At the MACE-MPA-0+D3(BJ) (machine-learned potential) level, Ca5OSe4 (I-4m2) (remark: without LO-TO splitting) shows an ω_max(Γ) of 309 cm^-1.
At the PET-OMAD-S (machine-learned potential) level, LiBSiS4 (I-4) (remark: without LO-TO splitting) shows an ω_max(Γ) of 662 cm^-1.
According to r2SCAN meta-GGA, a neutral missing Mg atom (V_Mg) (next to 12 Mg) in Mg3Hf2 (R-3m) (35-atom cell, Mg-rich) has an energy of formation of 0.8 eV.
At the SG4 level, Pd2CoNiGe2 (P-4m2) shows a calculated electronic band gap of 0.0 eV.
According to r2SCAN meta-GGA, Li4SbS4 (Cmcm) has a magnetic moment per atom of 0.0 μB per atom.
According to r2SCAN meta-GGA, LiZrNiAl (F-43m) has an average Bader volume of Li of 3.0 Å^3, an average Bader volume of Zr of 15.6 Å^3, an average Bader volume of Ni of 23.4 Å^3 and an average Bader volume of Al of 15.4 Å^3.
According to r2SCAN meta-GGA, MgGe(BO3)2 (R-3) (at 600 K) has a median mean free path (MFP) of heat-conducting phonons of 16 nm, a median group speed of heat-conducting phonon modes of 4.6 km s⁻¹ and a median τ_ph (heat carriers) of 3.3 ps.
According to r2SCAN meta-GGA, RhAu2Zn3 (P4/mmm) has a calculated electronic band gap of 0.0 eV.
According to SevenNet-0 (machine-learned potential), Rb3OI (Pm-3m) has a bulk modulus of 13 GPa.
At the r2SCAN+rVV10 level, CsAcGeS4 (P2_1/m) shows an EFG V_zz (Ge) of -3.16 ×10²¹ V/m², an electric field gradient asymmetry η at the germanium nucleus of 0.65, a magnitude of C_Q(Ge) of 15.0 MHz and a highest ν_NQR(Ge) of 2.41 MHz.
According to HSE06 hybrid DFT, NaCu2SnF8 (Cmmm) has a calculated electronic band gap of 0.3 eV.
According to r2SCAN meta-GGA, GdCuO2(11-20) surface (R-3m) (outermost layer GdCuO2, subsurface GdCuO2) has a specific surface energy of 1.0 J/m².